Compound	Space group	Functional	Result
Co2Al2S5	No. 6	r2SCAN+rVV10	cell volume 339.7 Å³; number of formula units Z 2
Ba2Zr2N5	No. 123	MACE-MPA-0 (machine-learned potential)	cell volume (Z = 1) 162.8 Å³
AgGaSnO2	No. 147	r2SCAN+rVV10	cell volume (Z = 6) 456.9 Å³
MgSiAs2	No. 156	PET-OMat-S (machine-learned potential)	cell volume (Z = 1) 98.80 Å³; volume per atom 24.70 Å³